Calculated properties

crystal, space group, functional, result
Ni3Pd2Pt3, Pmmm, r2SCAN, E_above_hull 59 meV per atom; cohesion energy 4.94 eV per atom; DOS at the Fermi level 1.20 per eV per atom; unenhanced Sommerfeld coefficient γ 22.64 mJ/(mol K²); volumetric mass density 14.82 g cm⁻³; formation enthalpy with spin-orbit coupling -0.041 eV per atom
YCu4Ga, Cmmm, r2SCAN, E_above_hull 0.0 meV per atom; cohesion energy 4.08 eV per atom; DOS at the Fermi level 0.43 per eV per atom; unenhanced Sommerfeld coefficient γ 6.12 mJ/(mol K²); volumetric mass density 7.63 g cm⁻³
La3Zn, Immm, r2SCAN, E_above_hull 24 meV per atom; cohesion energy 3.47 eV per atom; DOS at the Fermi level 1.05 per eV per atom; unenhanced Sommerfeld coefficient γ 9.92 mJ/(mol K²); volumetric mass density 6.23 g cm⁻³
Mg8AuZn2, Immm, r2SCAN, E_above_hull 40 meV per atom; cohesion energy 1.99 eV per atom; DOS at the Fermi level 0.27 per eV per atom; unenhanced Sommerfeld coefficient γ 7.2 mJ/(mol K²); volumetric mass density 4.04 g cm⁻³; formation enthalpy with spin-orbit coupling -0.168 eV per atom
Y6Ru2In, Immm, r2SCAN, E_above_hull 4 meV per atom; cohesion energy 4.81 eV per atom; DOS at the Fermi level 0.86 per eV per atom; unenhanced Sommerfeld coefficient γ 18.18 mJ/(mol K²); volumetric mass density 5.99 g cm⁻³
La4ScMg, P4/mmm, r2SCAN, E_above_hull 52 meV per atom; cohesion energy 3.58 eV per atom; DOS at the Fermi level 0.92 per eV per atom; unenhanced Sommerfeld coefficient γ 13.02 mJ/(mol K²); volumetric mass density 5.16 g cm⁻³
MgZr5, Cmmm, r2SCAN, E_above_hull 60 meV per atom; cohesion energy 4.97 eV per atom; DOS at the Fermi level 1.04 per eV per atom; unenhanced Sommerfeld coefficient γ 14.76 mJ/(mol K²); volumetric mass density 5.81 g cm⁻³
CaPd4Si3, P4/mmm, r2SCAN, E_above_hull 23 meV per atom; cohesion energy 4.80 eV per atom; DOS at the Fermi level 0.52 per eV per atom; unenhanced Sommerfeld coefficient γ 9.84 mJ/(mol K²); volumetric mass density 6.92 g cm⁻³
LiPtF6, R-3, r2SCAN, E_above_hull 0.0 meV per atom; cohesion energy 3.45 eV per atom; DOS at the Fermi level 0.54 per eV per atom; unenhanced Sommerfeld coefficient γ 10.16 mJ/(mol K²); volumetric mass density 5.46 g cm⁻³; formation enthalpy with spin-orbit coupling -1.924 eV per atom
La2FeSn4, Amm2, r2SCAN, E_above_hull 47 meV per atom; cohesion energy 4.23 eV per atom; DOS at the Fermi level 0.44 per eV per atom; unenhanced Sommerfeld coefficient γ 7.35 mJ/(mol K²); volumetric mass density 7.08 g cm⁻³; formation enthalpy with spin-orbit coupling -0.578 eV per atom
Y10Sn3Sb3, P-62m, r2SCAN, E_above_hull 0.0 meV per atom; cohesion energy 4.65 eV per atom; DOS at the Fermi level 0.64 per eV per atom; unenhanced Sommerfeld coefficient γ 24.2 mJ/(mol K²); volumetric mass density 5.94 g cm⁻³; formation enthalpy with spin-orbit coupling -0.983 eV per atom
MnTh6Cl15, Im-3m, r2SCAN+rVV10, E_above_hull 31 meV per atom; cohesion energy 4.96 eV per atom; DOS at the Fermi level 0.64 per eV per atom; unenhanced Sommerfeld coefficient γ 33.0 mJ/(mol K²); volumetric mass density 4.86 g cm⁻³; formation enthalpy with spin-orbit coupling -2.178 eV per atom
ZnGa8, I4/mmm, r2SCAN, E_above_hull 134 meV per atom; cohesion energy 2.55 eV per atom; DOS at the Fermi level 0.34 per eV per atom; unenhanced Sommerfeld coefficient γ 7.29 mJ/(mol K²); volumetric mass density 6.60 g cm⁻³
Pd2Pt3Zn, Fddd, r2SCAN, E_above_hull 0.0 meV per atom; cohesion energy 4.73 eV per atom; DOS at the Fermi level 1.10 per eV per atom; unenhanced Sommerfeld coefficient γ 15.54 mJ/(mol K²); volumetric mass density 16.11 g cm⁻³; formation enthalpy with spin-orbit coupling -0.268 eV per atom
HfTi2B6, P6/mmm, r2SCAN, E_above_hull 23 meV per atom; cohesion energy 6.95 eV per atom; DOS at the Fermi level 0.11 per eV per atom; unenhanced Sommerfeld coefficient γ 2.34 mJ/(mol K²); volumetric mass density 6.94 g cm⁻³; formation enthalpy with spin-orbit coupling -1.078 eV per atom
MgSc2Hf3N6, C2/m, r2SCAN, E_above_hull 12 meV per atom; cohesion energy 6.76 eV per atom; DOS at the Fermi level 0.18 per eV per atom; unenhanced Sommerfeld coefficient γ 5.2 mJ/(mol K²); volumetric mass density 8.93 g cm⁻³; formation enthalpy with spin-orbit coupling -1.958 eV per atom